DFT results

crystal & space group & method & remark & result \\
\hline
CrNi3 & I4/mmm & r2SCAN & - & states at the Fermi level per eV per atom of its element (Cr 3d) 0.95; states at the Fermi level per eV per atom of its element (Ni 3d) 0.90 \\
Cs2Hg2NiBr8 & P-1 & r2SCAN+U+rVV10 shifted to the HSE06 gap & - & refractive index at 589 nm (at 18° from c) 1.90; refractive index at 589 nm (at 52° from a) 1.93; refractive index at 589 nm (at 42° from b) 2.16 \\
InAl2NP2 & P3m1 & rVV10 & doubtful: the gap is so narrow that the bands may be crossed or inverted & calculated smallest direct gap 0.041 eV \\
Cr5Al2C3 & R-3m & r2SCAN & - & formation energy -0.09 eV per atom \\
RbK2AcI6 & R3 & r2SCAN+rVV10 & - & energy above hull 73 meV/atom; cohesive energy 3.23 eV/atom; density 3.78 g/cm³; formation energy with spin-orbit coupling -1.690 eV/atom \\
TaNbPd3 & Cmcm & r2SCAN & - & density of states within about 0.2 eV of the Fermi level 0.648 states/eV per atom \\
K3Pu2VS6 & C2/m & r2SCAN & - & magnetisation 0.47 T; spin polarisation at Fermi level 100 % \\
YScVO4 & Pnma & r2SCAN+U & - & shear modulus 95 GPa; Young's modulus 241 GPa \\